Simulation summary

When HfSrBaGeO6 (F-43m, No. 216) is calculated with SCAN, the unit-cell volume is 504.9 Å³ and the number of atoms in the cell is 40.

When Sb2Ga3As5 (Cm) is calculated with LDA (remark: doubtful: the cells may differ in a second way, such as a distortion that only some of them made, so their differences needn't come from the stated change), the volume of the conventional unit cell (20 atoms) is 479.0 Å³.

We ran PET-OMAD-S (machine-learned potential) on TiHfN2O (I4mm, No. 107) and found that its volume of the conventional unit cell is 154.4 Å³, its number of formula units Z is 2 and its volume per atom is 15.44 Å³.

When Nb12Ge3As (Pmmm, No. 47) is calculated with r2SCAN, the cell volume is 272.0 Å³, the number of formula units Z is 1 and the volume per atom is 17.00 Å³.

When BeS (P4_2/mnm, No. 136) is calculated with HSE06, the unit cell volume (Z = 4) is 119.6 Å³ and the volume per atom is 14.95 Å³.

We ran PBEsol on WTiLi2O6 (P4/m, No. 83) and found that its unit cell volume (10 atoms) is 105.5 Å³.

When ordered Mg0.5Cd0.25Hg0.25Te0.5Se0.5 (P1, No. 1) is calculated with WC, the unit cell volume is 246.0 Å³ and the number of atoms in the cell is 8.

When HfTiCN (P4/mmm, No. 123) is calculated with PBEsol, the unit cell volume (4 atoms) is 43.07 Å³.